First-principles data

r2SCAN with HSE06 band edges gives Sn_Ga in beta-gallium(III) oxide (Wyckoff site 4i, x = 0.34, y = 0, z = 0.19) a transition level below conduction band (+1/0) of 0.03 eV. Experimentally, Ga2O3 (β, C2/m) has a defect level below the conduction band of 10 meV (for Sn, donor, activation energy).
r2SCAN with HSE06 band edges gives Fe_Mg in Mg₂InSbN₄ [Pmn2₁] (remark: further charges may be stable) a transition level below conduction band (+2/+1) of 2.13 eV.
hybrid DFT (HSE06) predicts that Va_Sr in double perovskite Sr₂InTaO₆ has a transition level below conduction band (+2/+1) of 5.14 eV.
DD-RSH-CAM gives F_Se in paraguanajuatite (bismuth(III) selenide) (6c site (0, 0, 0.21)) (remark: further charges may be stable) a transition level below conduction band (+1/0) of 0.00 eV.
hybrid DFT (HSE06) predicts that Va_Si in SrY₂Si₃O₁₀ [P1̄] (Wyckoff site 2i, x = 0.17, y = 0.23, z = 0.04) has a transition level below conduction band (+3/+2) of 6.60 eV, a transition level above valence band (+2/+1) of 0.81 eV, a transition level below conduction band (+2/+1) of 6.01 eV, a transition level above valence band (+1/0) of 1.74 eV and a transition level below conduction band (+1/0) of 5.07 eV.
r2SCAN with HSE06 band edges predicts that C_O in Ge₂ON₂ [Cmc2₁] (remark: further charges may be stable) has a transition level below conduction band (+4/+3) of 4.39 eV and a transition level below conduction band (+3/+2) of 3.96 eV.
r2SCAN with HSE06 band edges gives Te_As in zinc-blende gallium(III) arsenide [F4̄3m] (remark: further charges may be stable) a transition level below conduction band (+1/0) of 0.01 eV. Measurements on GaAs (F-43m) find a defect level below the conduction band of 0.006 eV (for Te, donor).
r2SCAN+rVV10 with HSE06 band edges gives Oᵢ in Ba₄Bi₂O [I4mm] (remark: further charges may be stable) a transition level below conduction band (0/-2) of 0.90 eV.
r2SCAN with HSE06 band edges gives Va_W in Ba₃W₂O₉ [R3̄c] a transition level below conduction band (+1/0) of 3.48 eV, a transition level above valence band (0/-1) of 2.04 eV, a transition level below conduction band (0/-1) of 2.97 eV, a transition level above valence band (-1/-2) of 2.80 eV and a transition level below conduction band (-1/-2) of 2.21 eV.
r2SCAN with HSE06 band edges gives Va_Si in 10H-silicon carbide [P3m1] (1b site (1/3, 2/3, 0.1)) a transition level below conduction band (+2/+1) of 1.59 eV, a transition level above valence band (-1/-2) of 2.49 eV and a transition level below conduction band (-1/-2) of 0.41 eV.
r2SCAN with HSE06 band edges gives S_F in ZnAu₂F₈ [P2₁/c] (4e (0.44, 0.7, 0.28)) a transition level below conduction band (+2/+1) of 3.73 eV, a transition level above valence band (+1/0) of 1.68 eV, a transition level below conduction band (+1/0) of 2.24 eV, a transition level above valence band (0/-1) of 3.27 eV and a transition level below conduction band (0/-1) of 0.65 eV.
r2SCAN with HSE06 band edges predicts that interstitial N in GaAl3N4 [Cm] has a transition level below conduction band (+3/+2) of 4.69 eV, a transition level above valence band (+2/+1) of 0.66 eV, a transition level below conduction band (+2/+1) of 4.23 eV, a transition level above valence band (0/-1) of 2.59 eV and a transition level below conduction band (0/-1) of 2.30 eV.